According to DFT-HSE06, AcScO3 (Imma) has a calculated E_gap of 5.72 eV. According to r²SCAN with HSE06 band edges, F on S's site in Ag2Ga2Se3S (C2) has a zero-phonon line energy E_ZPL for capture of a hole by the defect with charge -1 of 0.88 eV, a structural relaxation energy after a defect of charge -1 captures a hole of 0.30 eV, a mean phonon energy of the q → q + 1 hole-capture transition with q = -1 of 18 meV, a Huang–Rhys factor S (lower bound, hole capture, q = -1) of 17.1, a classical energy barrier for hole capture by multiphonon emission at charge -1 of 0.27 eV and a PL peak position for radiative hole capture by the -1 charge state of 0.58 eV. According to DFT-HSE06, NiAgIn2(010) surface (Imm2) (d_slab = 4.3 Å) (remark: doubtful: it includes the strain energy of another functional's geometry) has a specific surface energy of 0.85 J m⁻². At the DFT-HSE06 level, In2GaBN4 (Amm2) shows a calculated direct band gap of 1.361 eV. According to DFT-r2SCAN, Cu4ZnCdSi2S4Se4 (P1) has a mean atomic volume of 20.1 Å3/atom. At the r²SCAN+SOC level, MnRhPtGa (I-4m2) shows a magneto-crystalline anisotropy energy density K_MCA of 3.30 MJ/m³ and a magneto-crystalline anisotropy energy E_MCA of 1.2 meV per magnetic atom. According to DFT-HSE06, Ti3GaB (Pm-3m) (remark: without LO-TO splitting) has a highest-frequency Γ mode without LO–TO splitting of 749 cm-1. At the r²SCAN+U+rVV10 level, lishizhenite (ZnFe2(SO4)4·14H2O) shows a number of electrons in occupied 3p states per S atom of 1.2, a VBM-referenced center of mass of the occupied S 3p partial DOS of -5.95 eV, a number of electrons in occupied 2p states per O atom of 5.0 and a VBM-referenced center of mass of the occupied O 2p partial DOS of -3.27 eV. According to DFT-HSE06, Pd3NiZn2(010) surface (Cmmm) (d_slab = 19.0 Å) (remark: doubtful: it includes the strain energy of another functional's geometry) has a specific surface energy of 1.28 J m⁻². According to DFT-r2SCAN, Rb2MnSc2S6 (C2/m) has a VBM-referenced center of mass of the occupied S 3p partial DOS of -2.20 eV. According to SG4, Cu2ZnGeTe4 (I-42m) has a lowest zone-centre optic mode frequency (negative when imaginary) of 47.19 cm-1. At the r²SCAN+rVV10 level, Tl3La2PuS6 (C2/m) shows an E_above_hull of 9 meV atom⁻¹, a cohesive energy of 4.80 eV/atom, a crystal density of 6.52 g/cc and a ΔEf with SOC of -1.618 eV/atom. According to LDA+U, Cd6TiO8 (Fm-3m) has a lowest zone-centre optic mode frequency (negative when imaginary) of 56.24 cm-1. At the DFT-r2SCAN level, CeIr2Si (I41/amd) shows an unscreened Drude plasma energy of 1.65 eV, a minimum Drude plasma frequency over polarization directions of 0.84 eV, a lowest-energy plasmon of 16.23 eV, a solar absorptance at zero transmittance of 45 %, a daylight transmission at 10 nm thickness of 17 % and a width of the hyperbolic region of 0.00 eV. At the r²SCAN with HSE06 band edges level, an oxygen atom occupying a fluorine lattice site (O_{F}) in Sr2BN2F (Pnma) (remark: further charges may be stable) shows a charge-state transition level (0/−1) referenced to the VBM of 0.61 eV and a charge-state transition level (0/−1) under the CBM of 3.13 eV. According to DFT (LDA), Cu2CdCl4 (I-42m) (remark: doubtful: it includes the strain energy of another functional's geometry) has an enthalpy of formation of -0.77 eV/atom.